Calculated properties

Calculations on CaFeO2 (P-421m) with r²SCAN+U yield an elastic compliance sum S11 + S12 at 0 K of 3.59 1/TPa, a s13(0 K) of -2.36 1/TPa and a s33(0 K) of 12.6 1/TPa.